Calculated properties

crystalline Mo₃AlC₄/a-HfO₂, with 7 O/nm² at the interface | r2SCAN with HSE06 band edges (remark: a learned potential made the glass; doubtful) | hole barrier 3.857 eV
crystalline HfTa on amorphous Al2O3 with 7 O/nm² between them | r2SCAN with HSE06 band edges (remark: a learned potential made the glass; doubtful) | hole barrier 4.704 eV